Calculated properties

[MN12-SX] orthorhombic lanthanum gold oxide (LaAuO2) in Pnnm, +1% (010) biaxial strain: calculated minimum vertical band gap = 3.521 eV
[r²SCAN+rVV10] cubic TiN (100)/cubic PbSe (100) stack (remark: this method failed a lab check: work of separation): work per unit area to separate the interface into two free surfaces = 0.87 J/m²
[PET-OMAD-S (machine-learned potential)] Ba4Zn2SbAsBi2 in Cm: ΔH_f = -0.80 eV per atom
[r²SCAN + SOC] tetragonal cadmium germanium nitride in I-42d, electrons in the conduction band: thermopower at room temperature for a doping level of 1e+18 cm⁻³ = -249 uV/K, thermopower at room temperature for a doping level of 1e+19 cm⁻³ = -91 uV/K, thermopower at room temperature for a doping level of 1e+20 cm⁻³ = -25 uV/K
[GGA-PBEsol] AgPbP in R3m: bulk modulus B_0 = 41 GPa
[r²SCAN] monoclinic bismuth molybdenum nitride (BiMoN3) in C2/c, ISPIN = 1: ΔH_f = 0.04 eV per atom
[r²SCAN+U] monoclinic calcium tin vanadium oxide (Ca2SnVO6) in P21/c: hole effective mass m_h* at 21° from the (100) normal = 3.4 mₑ, hole effective mass along the b axis = 4.9 mₑ
[r²SCAN] hexagonal magnesium boron nitride in P63/m: vibrational frequency with the highest IR intensity = 1002 cm⁻¹, integrated intensity of the strongest infrared absorption band = 2806 km/mol, sum of IR intensities = 6594 km/mol, highest polar longitudinal optical phonon frequency = 1115 cm⁻¹
[r²SCAN+rVV10] Li2BeSnTe4 in I-42m, (101) surface: surface energy γ = 0.44 J/m²
[HSE] triclinic HfNa2Si2O7 in P-1, phosphorus substituting for silicon, atomic position 2i: 0.19, 0.56, 0.66: (+/−) CTL above the VBM = 5.02 eV, (+/−) CTL below the CBM = 1.45 eV
[HSE] rhombohedral lutetium bismuth oxide (LuBiO3) in R3c: C44 = 30.09 GPa, Poisson's ratio (Voigt–Reuss–Hill average) = 0.142, isotropic aggregate V_P = 3.064 km/s, speed of sound (shear waves, polycrystal) = 1.980 km/s, Θ_D (elastic) = 258.1 K
[r²SCAN] orthorhombic lithium rhodium tin oxide (LiRhSnO4) in Imma: single-crystal elastic constant C11 = 193 GPa, single-crystal elastic constant C12 = 59.6 GPa, single-crystal elastic constant C13 = 85.8 GPa, single-crystal elastic constant C22 = 227 GPa, single-crystal elastic constant C23 = 82.3 GPa, single-crystal elastic constant C33 = 183 GPa
[r²SCAN with HSE06 band edges] orthorhombic mercury zinc sulfide (HgZn2S3) in Fdd2, lithium substituting for mercury (remark: further charges may be stable): (+/−) CTL above the VBM = 0.14 eV, (+/−) CTL below the CBM = 1.96 eV
[r²SCAN+rVV10] Y2Se5 in Cmcm: width of the hyperbolic frequency range = 2.27 eV, mean imaginary dielectric constant ε₂ due to interband transitions at wavelengths of 800 to 2500 nm = 6.3
[r²SCAN] orthorhombic intermetallic Th3In5 in Cmcm, (1 1 1) surface plane, outermost layer In, subsurface In and Th: vacuum work function = 3.98 eV
[r²SCAN] Na3CrNp2N6 in C2/m: electron DOS mass m_de = 3.1 mₑ, effective density of states for electrons at room temperature = 1.4e+20 cm⁻³, CB1–CB2 separation within the CBM spin channel = 0.00 eV, absolute energy difference between the majority- and minority-spin conduction band edges = 0.57 eV, m_h = 1.3 mₑ, hole DOS mass m_dh = 1.9 mₑ
[r²SCAN] trigonal barium mercury fluoride (BaHg2F6) in P-31m: E above hull = 75 meV per atom, crystal binding energy relative to isolated atoms = 3.31 eV per atom, density = 6.26 g/cm3, formation energy with SOC = -2.385 eV per atom
[BEEF-vdW] monoclinic ordered La3PSe0.5S1.5 in C2 (remark: doubtful: it includes the strain energy of another functional's geometry): mixing enthalpy with respect to Immm La3PSe2 and Immm La3PS2 = 2.926 meV per atom
[r²SCAN] monoclinic intermetallic Zn8GaAl2 in C2/m: 3p-projected electron count per Al site in the occupied bands = 3.1, band center ε_3p − E_F of occupied Al states = -4.37 eV
[a hydrogen-like model (on r²SCAN's band mass)] zinc-blende GaN in F-43m, interstitial Na (remark: a hydrogen-like estimate): donor transition level below the conduction band minimum = 0.03 eV, ionization energy of the deepest defect level, measured from the nearer band edge = 0.03 eV
[r²SCAN] tetragonal manganese copper arsenide (Mn3Cu2As3) in I4/mmm: ΔH_f = -0.28 eV per atom
[r²SCAN] orthorhombic calcium nickel germanide (CaNiGe3) in Cmmm: mean imaginary dielectric constant ε₂ due to interband transitions at wavelengths of 800 to 2500 nm = 24
[DFT-LDA] cubic manganese iron rhodium germanide (MnFeRhGe) in F-43m: net magnetic moment μ = 1.01 Bohr magnetons per atom
[r²SCAN+U] trigonal actinium iron plutonium oxide (AcFePuO6) in P312: μ_Fe = 3.98 Bohr magnetons, μ_Pu = 2.16 Bohr magnetons
[N12] tetragonal Pb2Ba2Sb2O in I4/mmm: average volume per atom = 31.3 Å³ per atom
[r²SCAN+rVV10] BaAgTe2 in P4/nmm: CIE 1976 lightness = 50, a* coordinate in CIELAB color space = -1, b* = -17, chroma C* = 17
[r²SCAN+rVV10] HfAsTe in Immm, (011) surface: vacuum work function = 5.05 eV
[r²SCAN] ZnGaPS in R3m: in-plane (ab) hole effective mass = 0.33 mₑ, c-axis hole effective mass = 1.8 mₑ
[HISS] SbAsO3 in P21/c, sheet, 2 layers: surface electron affinity (EA) = 1.53 eV
[HSE] tetragonal ZnGdAsO in P4/nmm: calculated electronic band gap = 1.77 eV
[r²SCAN] monoclinic sodium barium fluoride (NaBa4F10) in C2/m: electron effective mass = 5.20 mₑ
[r²SCAN] CuGa2S4 in P-42m, (001) surface, ending in half a plane of Cu over 2 S: vacuum work function = 5.97 eV